Computed values

Compound; Space group; Theory; Field gradient Vzz (Zn) [×10²¹ V/m²]; Field gradient's asymmetry (Zn); Quadrupole coupling size (Zn) [MHz]; Highest NQR line (Zn) [MHz]
monoclinic YCuZn; C2/m, #12; r2SCAN; 3.65; 0.28; 10.8; 3.19